According to r²SCAN+rVV10 shifted to the HSE06 gap, orthorhombic O5V2 (Pnma, no. 62) has a photon energy hν at the 1 per micron onset of direct absorption of 3.85 eV, a calculated absorption onset energy minus bandgap of 0.29 eV, a photon energy hν at the 10 per micron onset of direct absorption of 3.94 eV, a direct contribution to the absorption coefficient at 589 nm of 0.00 per μm and an ideal solar cell efficiency for a 0.5 μm thick absorber with direct absorption only of 0.2 %.